Computed values

Formula; Symmetry; Method; D_calc [g cm⁻³]; Energy relative to competing phases [meV per atom]; Cohesive energy (E_coh) [eV/atom]
MgAlAsSe; R3m; r2SCAN+rVV10; 3.51; 67; 3.80